First-principles data

[r2SCAN] Ba₂CaMnN₄ (Pbca): conventional cell volume (Z = 8) = 1130 Å³